We ran DFT-PBE on CaPd₂Ga₂ (I4/mmm) and found that its cell volume V (Z = 2) is 192.7 Å³. When WMoPd₄ (P4/mmm) is calculated with PET-OMat-S (machine-learned potential), the volume of the unit cell is 91.86 Å³, the number of formula units Z is 1 and the volume per atom is 15.31 Å³. When nitrate of potash (R3m) is calculated with SevenNet-0 (machine-learned potential), the unit-cell volume (hexagonal axes, 15 atoms) is 245.7 Å³. When lithium zirconium nitride (P3̄m1) is calculated with DFT-PBEsol, the unit-cell volume is 49.92 Å³, the number of formula units Z is 1 and the volume per atom is 9.984 Å³. We ran rVV10 on Mo₃S₃SeTe₂ (Cm) and found that its conventional cell volume (18 atoms) is 391.3 Å³. When C₆H₂Cl₂O₄ (P2₁/c) is calculated with r2SCAN+D3(BJ), the volume of the conventional unit cell (28 atoms) is 340.0 Å³. When Sr₄NBiO (I4mm) is calculated with r2SCAN-L, the unit cell volume (14 atoms) is 381.2 Å³. We ran DFT-r2SCAN on Zr₂NbIr₂ (Immm) and found that its cell volume is 191.8 Å³ and its number of formula units Z is 2. We ran DFT-PBEsol on Ni₃CdAl₂ (P4/mmm) and found that its cell volume V (Z = 1) is 75.87 Å³. We ran HISS on CaPdSi₂Ge (I4mm) and found that its volume of the unit cell is 181.6 Å³, its number of atoms in the cell is 10 and its volume per atom is 18.16 Å³. We ran SevenNet-0 (machine-learned potential) on PtCo₇ (P6̄m2) and found that its unit-cell volume (Z = 1) is 92.85 Å³. When dilithium peroxide (P6̄m2) is calculated with DFT-PBEsol, the unit cell volume is 32.80 Å³ and the number of atoms in the cell is 4. When FeCo₂NiB₂ (Cm) is calculated with DFT-PBEsol, the volume of the unit cell (Z = 2) is 101.8 Å³ and the volume per atom is 8.483 Å³. We ran GFN1-xTB (tight binding) on Ti4CN3 (Cmmm) and found that its unit cell volume (16 atoms) is 149.7 Å³. We ran r2SCAN+rVV10 on chalcopyrite CuGaSe2 (I-42d) and found that its unit cell volume is 344.3 Å³ and its number of formula units Z is 4. When In₃Al₂GaP₅Bi (Cm) is calculated with DFT-r2SCAN, the unit cell volume is 593.4 Å³ and the number of formula units Z is 2. When Mg6S3Te2Se (P31m) is calculated with revPBE+D3, the unit-cell volume (12 atoms) is 316.0 Å³. When Zn₈S₇Se (P3m1) is calculated with PET-OMAD-S (machine-learned potential), the volume of the unit cell is 313.6 Å³, the number of formula units Z is 1 and the volume per atom is 19.60 Å³. When CaCoTi₂O₆ (R3) is calculated with r2SCAN+U, the cell volume (hexagonal axes, Z = 3) is 334.8 Å³. We ran DFT-r2SCAN on Ba₂SeO₅ (I4mm) and found that its volume of the conventional unit cell is 274.4 Å³ and its number of atoms in the cell is 16. When Ta₆GaSi (P6̄m2) is calculated with PET-OMAD-S (machine-learned potential), the unit-cell volume (8 atoms) is 133.5 Å³. When B20 manganese monogermanide is calculated with DFT-r2SCAN, the cell volume V (8 atoms) is 114.5 Å³. We ran r2SCAN+rVV10 on Tb₅Se₄ (R3̄m) and found that its unit cell volume (hexagonal axes, Z = 3) is 678.2 Å³. We ran DFT-PBEsol on Sr2Zn3Al5 (P-4m2) and found that its cell volume V is 205.9 Å³, its number of atoms in the cell is 10 and its volume per atom is 20.59 Å³. We ran MACE-MPA-0 (machine-learned potential) on AlNbN₂ (R3̄m) and found that its cell volume V (hexagonal axes, 12 atoms) is 116.9 Å³ and its volume per atom is 9.744 Å³. We ran PET-OMat-S (machine-learned potential) on Cu₂ZnZrS₄ (I4̄2m) and found that its unit-cell volume is 323.5 Å³ and its number of formula units Z is 2. We ran PET-OMat-S+D3(BJ) (machine-learned potential) on wurtzite AlN (P63mc) and found that its unit cell volume is 41.61 Å³, its number of formula units Z is 2 and its volume per atom is 10.40 Å³. We ran DFT-r2SCAN on Tl₂AgCuTe₄ (I4̄) and found that its conventional cell volume (16 atoms) is 533.8 Å³ and its volume per atom is 33.36 Å³. We ran r2SCAN+rVV10 on YSc₂Te (Cmcm) and found that its conventional cell volume is 406.6 Å³ and its number of atoms in the cell is 16. When Sc₅Mg₄Al (P4/mmm) is calculated with DFT-r2SCAN, the unit-cell volume (Z = 1) is 223.9 Å³. When Zr₄Zn₂O (C2/m) is calculated with DFT-r2SCAN, the cell volume is 245.7 Å³, the number of atoms in the cell is 14 and the volume per atom is 17.55 Å³. We ran SevenNet-0 (machine-learned potential) on Sr₂Ag₂SeTeF₂ (Cmm2) and found that its conventional cell volume (Z = 6) is 1056 Å³.